Calculations on SrTcO$_{3}$ (P6$_{3}$/mmc, hexagonal) with Meep, on r2SCAN with the gap of HSE06 yield a wire-grid polarizer extinction ratio at 365 nm of 22.3 dB and a WGP transmission T (λ = 365 nm) of 69 %. With Meep, on r2SCAN with the gap of HSE06, we obtain for Bi$_{5}$O$_{7}$I (Ibca, orthorhombic) a wire-grid polarizer extinction ratio at 365 nm of 0.5 dB and a WGP transmission T (λ = 365 nm) of 96 %. Calculations on Cu$_{2}$ZnSiTe$_{3}$S (Cm, monoclinic) with Meep, on r2SCAN+rVV10 with the gap of HSE06 yield a wire-grid polarizer extinction ratio at 365 nm of 16.5 dB and a WGP transmission T (λ = 365 nm) of 73 %. With Meep, on r2SCAN with the gap of HSE06, we obtain for Sr$_{2}$W$_{2}$N$_{5}$ (C2/m, monoclinic) a wire-grid polarizer extinction ratio at 365 nm of 8.2 dB and a WGP transmission T (λ = 365 nm) of 82 %. With Meep, on r2SCAN with the gap of HSE06, we obtain for ZnGaPS (Pmm2, orthorhombic) a wire-grid polarizer extinction ratio at 365 nm of 4.8 dB and a WGP transmission T (λ = 365 nm) of 89 %. With Meep, on r2SCAN with the gap of HSE06, we obtain for NiSi$_{3}$P$_{4}$ (Pmn2$_{1}$, orthorhombic) a wire-grid polarizer extinction ratio at 365 nm of 49.9 dB and a WGP transmission T (λ = 365 nm) of 60 %.